Calculated properties

Task: estimate the r2SCAN+U result for RbAlCrF6 [Imma].
Answer: mean local plus induced spin moment per Cr atom 4 Bohr magnetons

Q: What does r²SCAN give for BaLaCo4P4 [P4/mmm]?
A: The mean local plus induced spin moment per Co atom is 0.74 Bohr magnetons.

Task: estimate the r2SCAN+rVV10 result for tetragonal Cl5 F1 Nb1 Rb2 [I4mm].
Answer: mean local plus induced spin moment per Nb atom 1 Bohr magnetons

Task: estimate the r²SCAN result for CsPt(SO4)2 [P-1].
Answer: mean local plus induced spin moment per Pt atom 1 Bohr magnetons

Task: estimate the r²SCAN result for monoclinic O6 Pt1 Sc1 Sr2 [C2/m].
Answer: mean local plus induced spin moment per Pt atom 0.96 Bohr magnetons

Task: estimate the r²SCAN result for Mn2ZrWO8 [Cmmm].
Answer: mean local plus induced spin moment per Mn atom 3.94 Bohr magnetons

Task: estimate the r²SCAN result for tetragonal Al1 Ga1 Mn2 Rh2 Ti2 [P-4m2].
Answer: mean local plus induced spin moment per Mn atom 3.93 Bohr magnetons

Task: estimate the r2SCAN+U result for Bi2NiO6 [P42/mnm].
Answer: mean local plus induced spin moment per Ni atom 2 Bohr magnetons